{"formula": "Mn2RuAs", "sg": "F-43m", "xc": "DFT (r2SCAN)", "net magnetic moment [μB/atom]": 0.00}
{"formula": "BaMn2V2O8", "sg": "R-3", "xc": "r2SCAN+U", "net magnetic moment [μB/atom]": 0.00}
{"formula": "Li3PuBr8", "sg": "C2/m", "xc": "r2SCAN+rVV10", "net magnetic moment [μB/atom]": 0.25}
{"formula": "Sc2Mn5", "sg": "P-1", "xc": "DFT (r2SCAN)", "remark": "the magnetic order is undecided", "net magnetic moment [μB/atom]": 0.20}